| compound | space group | system | theory | remark | ΔEf [eV per atom] |
|---|---|---|---|---|---|
| Sc2Rh5InSi2 | P4/mbm | - | r2SCAN | - | -1.00 |
| BaZn(SeO3)2 | #14 | - | r2SCAN | - | -1.59 |
| LiIn2S3I | #8 | - | LDA | doubtful: it includes the strain energy of another functional's geometry | -0.86 |
| AlGaTe3 | #9 | - | PBEsol | - | -0.31 |
| ZrSnS4 | #15 | atomically thin sheet, 1L nanosheet | rev-vdW-DF2 | - | -0.98 |
| Y2NiSn3 | Cm | - | r2SCAN | - | -0.60 |
| C2H4Cl2Pt | #2 | - | r²SCAN+rVV10 | - | -0.28 |
| TiCrFeGa | #216 | - | r2SCAN | - | -0.22 |
| Zr2N2Se | #194 | - | HSE06 | - | -1.80 |
| Sc3Fe2Si3 | #63 | spin-unpolarized | r2SCAN | - | -0.65 |
| Na3MnF7 | Cm | - | r²SCAN+U | - | -2.81 |
| Zn2AlTe4 | #111 | - | r²SCAN+rVV10 | - | -0.40 |
| BiMg2Se3F | P1 | - | r²SCAN+rVV10 | - | -1.54 |
| cadmium metavanadate | #12 | - | r2SCAN | - | -2.30 |
| Ni3Cu2 | #12 | - | PBEsol | - | 0.01 |
| MgSnGe2O6 | #15 | - | r2SCAN | - | -1.90 |
| CuPb2P3 | #44 | - | PBEsol | - | 0.17 |
| Ge4S6TeSe | - | atomically thin sheet | PBEsol | - | -0.21 |
| In2Ga2P3As | #115 | - | OFR2 | - | -0.35 |
| K2Ba5F12 | #166 | - | r²SCAN+rVV10 | - | -3.93 |
| C8H4N2 | #31 | - | r²SCAN+rVV10 | - | 0.18 |
| ScHf3Ir4 | #47 | - | r2SCAN | - | -1.00 |
| hexagonal Mn3Sn | - | - | r2SCAN | - | -0.04 |
| Sc4Ni2RhIn | #166 | - | r2SCAN | - | -0.58 |
| SrPuO2(SeO3)2 | #2 | - | r2SCAN | - | -1.99 |
| CaLaIrCu | Amm2 | - | r2SCAN | - | -0.45 |
| BaSrCa4O6 | #12 | - | r2SCAN | - | -3.07 |
| La8S11 | Cmcm | - | r²SCAN+rVV10 | - | -2.49 |
| Ge3Si2 | #44 | - | r2SCAN | - | 0.02 |
| WSn2S4Se2 | #187 | - | rev-vdW-DF2 | - | -0.29 |
| rhombohedral lanthanum nickel manganite | - | - | r²SCAN+U | - | -2.84 |
| La3Mn2Ga9 | #71 | - | r2SCAN | - | -0.56 |